* BaMgAg [Pnma, No. 62]: DFT-r2SCAN formation energy -0.2 eV per atom
* Y2CuS4 [P21/m, No. 11]: DFT-r2SCAN lightness in the CIE L*a*b* color space 56, redness (a*) 2, b* -3, colour coordinate C* (CIELAB) 3
* IAtCl2 [P-1, No. 2]: PET-MAD-S 1.6+D3(BJ) (machine-learned potential) V/N 35 Å3/atom
* Yb2O2(CN2) [P-3m1, No. 164], temp. 600 K: DFT-r2SCAN upper cut-off frequency enclosing 50% of the integrated spectral thermal conductivity κ(ω) 74 cm⁻¹, upper cut-off frequency enclosing 90% of the integrated spectral thermal conductivity κ(ω) 166 cm⁻¹
* La2RuRh3P4 [P-4m2], (001) surface, ending in P over RuRh: DFT-r2SCAN workfunction 4.9 eV
* Y5Ru2 [C2/c, No. 15]: DFT-r2SCAN V/N 26 Å3/atom
* Ac5Ru2O12 [C2/m]: r2SCAN shifted to the HSE06 gap calculated optical absorption onset relative to E_g 0.00 eV, energy at which direct absorption first reaches 10 per micrometre 1.77 eV, ideal PCE at 0.5 μm absorber thickness (direct transitions only) 25.3 %
* ScNbZn17 [R3m, No. 160]: DFT-r2SCAN formation energy -0.1 eV per atom
* CuGa3As2Te2 [P-4m2], interstitial O: r2SCAN+rVV10, against HSE06's band edges acceptor level position above E_v 0.47 eV, depth of the deepest CTL from the closest band edge 0.46 eV
* CaRhGa4 [Pmma, No. 51]: DFT-r2SCAN nearest-neighbour Rh–Ga distance 2.37 Å, nearest-neighbour Ca–Rh distance 2.94 Å
* Ba14Sn3As12 [R3]: r2SCAN+rVV10 energy above hull (E_hull) 0.0 meV atom⁻¹, cohesive energy per atom 3.96 eV per atom, mass density 5.41 g/cm3, formation enthalpy with spin-orbit coupling -1.264 eV per atom
* BiMgMnO6 [P-1, No. 2]: DFT-r2SCAN average self-force constant of Bi 383 N/m, average self-force constant of Mg 115 N/m, average self-force constant of Mn 403 N/m, average self-force constant of O 191 N/m
* BaEuRu2Ir2Ge4 [C222, No. 21]: MACE-MPA-0 (machine-learned potential) maximum zone-centre phonon frequency ω_max of the modelled cell 240.1 cm⁻¹, mixing enthalpy with respect to I-4m2 BaRuIrGe2 and I-4m2 EuRuIrGe2 23.29 meV atom⁻¹
* PuIBr [C2/m]: r2SCAN+rVV10 density of electronic states at ε_F 0.61 per eV per atom
* Si-N glass (28 at.% N, balance Si, density 2.377 g/cm³): r2SCAN+rVV10 (remark: a learned potential made the glass) minimum thermal conductivity at 300 K (Cahill-Pohl model) 1.2 W/m-K, Cahill–Pohl κ_min(T → ∞) 1.5 W/m-K, longitudinal sound velocity 8.11 km/s, transverse sound velocity v_t 4.84 km/s
* Cd2MnSbO6 [C2/m, No. 12]: DFT-HSE06 calculated E_gap 3.0 eV
* Ca5GaBr5 [C2/m, No. 12]: r2SCAN+rVV10 effective mass of electrons at an angle of 4° to the crystallographic c axis 0.32 m_e, CB effective mass m_e* at 4° from the a* direction 0.45 m_e, b-axis electron effective mass 1.4 m_e
* YScZn2Sn2 [P63/mmc, No. 194], (10-10) slab, terminated by 0.5 Sc (out of YSc) over Zn (out of ZnSn), Sn (out of ZnSn), YSc0.5 (out of YSc) and ZnSn: DFT-r2SCAN workfunction 3.5 eV
* Nb3O7F [Cm, No. 8], temp. 600 K: DFT-r2SCAN κ_lat 4.1 W/m-K, lattice thermal conductivity κ_l in the absence of isotopic disorder 4.1 W/m-K, κ_L at 100 nm grain size 3.7 W/m-K, lattice thermal diffusivity α_L 1.3 mm²/s, C_V 3.09 MJ/(m³ K), heat-capacity-weighted anharmonic phonon linewidth as a percentage of frequency 6.1
* YRh3Sn2 [P6mm]: DFT-r2SCAN small-sphere absorption in water over the 400–700 nm range 18 μm²/μm³, small-sphere absorption in water over the 700–1350 nm range 4.0 μm²/μm³
* Rb2FeAl3 [P4/nmm, No. 129]: DFT-r2SCAN mass density 2.44 g/cm3, energy relative to competing phases 184 meV atom⁻¹, cohesive energy per atom 2.79 eV per atom, N(E_F) 0.50 per eV per atom
* rutile GeO2 [P42/mnm], Al on Ge's site next to interstitial H: DFT-HSE06 complex binding energy (energy cost of separating the pair) for Al(Ge)^{-} + H(i)^{+} ⇌ (Al(Ge)–H(i))^{0} 0.57 eV
* Zr(SeO3)2 [P21/c, No. 14], (010) slab, terminated by O over O: DFT-r2SCAN directionally averaged tensile surface stress -0.1 N/m
* Rb6BaI8 [Fm-3m, No. 225]: r2SCAN+rVV10 mean atoms-in-molecules (AIM) basin volume for Rb 30.8 Å3, mean atoms-in-molecules (AIM) basin volume for Ba 29.4 Å3, mean atoms-in-molecules (AIM) basin volume for I 62.6 Å3